Calculated properties

## MnCoGe4 in I4/m, (114) surface
r2SCAN results
WF: 4.4 eV

## tricopper silicide (Cu3Si) in P6_3/mmc, (0001) surface
r2SCAN results
WF: 4.9 eV

## MnFeAl12 in Amm2, (100) surface, 2 Al termination above Al and FeAl2
r2SCAN results
WF: 4.6 eV

## Ba2MgIn6 in P-3m1, (10-11) surface, Mg termination above 2 In
r2SCAN results
WF: 3.8 eV

## V3As2 in P4/m, (110) surface, 2 V termination above 2 As
r2SCAN results
WF: 3.5 eV

## NaCo2O4 in R-3m, (10-17) surface
r2SCAN results
WF: 3.6 eV

## Co4ZnGa3 in P4/mmm, (110) surface, 4.0 Å film
HSE06 results
remark: doubtful
WF: 4.4 eV

## Hf2CN in R-3m, (10-11) surface, a half layer of N termination above Hf
r2SCAN results
WF: 3.7 eV

## YPdCu in Cmcm, (001) surface
r2SCAN results
WF: 3.8 eV

## LiScRh4Ga2 in R-3m, (10-11) surface
r2SCAN results
WF: 3.8 eV

## MgIn2As2 in P63/mmc, (11-20) surface, 8.1 Å film
PBEsol results
WF: 4.2 eV

## Y2Zn3Ge in Fmmm, (111) surface, 2 Zn termination above 2 Y
r2SCAN results
WF: 3.7 eV

## Hf5B6 in Cmmm, (021) surface, ending in Hf over Hf, Hf, Hf and B
r2SCAN results
WF: 3.6 eV

## CaIr2Al2 in I4/mmm, (100) surface
r2SCAN results
WF: 4.1 eV

## TlCuF3 in I4/mcm, (100) surface, d_slab = 8.9 Å
HSE12s results
WF: 6.4 eV

## HgCd4O5 in C2/m, (101) surface, HgCd4O5 termination above HgCd4O5
r2SCAN results
WF: 4.9 eV

## GaMo3Te3 in P6_3/m, (10-10) surface
r2SCAN+rVV10 results
WF: 4.2 eV

## Fe3N2 in Pnma, (001) surface, 16.5 Å film
PBEsol results
WF: 5.0 eV

## Ba2Mg3Si4 in C2/m, (001) surface, ending in Si over Ba
r2SCAN results
WF: 3.3 eV

## V2Mo2C3 in C2/m, (001) surface, d_slab = 15.2 Å
PBEsol results
WF: 3.7 eV

## CaRh2Sn2 in P4/nmm, (001) surface, a half layer of Ca termination above Rh
r2SCAN results
WF: 3.2 eV

## InAl5 in P4/mmm, (110) surface, d_slab = 4.2 Å
LDA results
WF: 4.5 eV

## CaPd2Si2 in I4/mmm, (101) surface, Ca termination above Pd
r2SCAN results
WF: 2.2 eV

## AgCdSb in F-43m, (100) surface
r2SCAN results
WF: 4.7 eV

## La2MnPt3Si4 in P-4m2, (112) surface, Pt termination above Si
r2SCAN results
WF: 3.9 eV

## Ca3YTi4O12 in Pm, (010) surface, 2 O termination above 2 Ti
r2SCAN results
WF: 3.0 eV

## Sc4HfAl2 in R-3m, (0001) surface, d_slab = 21.8 Å
LDA results
WF: 3.0 eV

## tetragonal calcium disilicide, (101) surface, Ca termination above Si
r2SCAN results
WF: 2.7 eV

## Hf2Pd2InBi in I-42d, (001) surface, a half layer of Pd termination above Hf2InBi
r2SCAN results
WF: 3.8 eV

## Sc3CuSi2 in Pnma, (001) surface
r2SCAN+rVV10 results
WF: 3.8 eV

## Ti3Bi in Cmcm, (130) surface
r2SCAN results
WF: 3.6 eV

## Cr3Rh7 in C2/m, (110) surface, d_slab = 14.4 Å
vdW-DF-cx results
remark: not the ground state
WF: 4.6 eV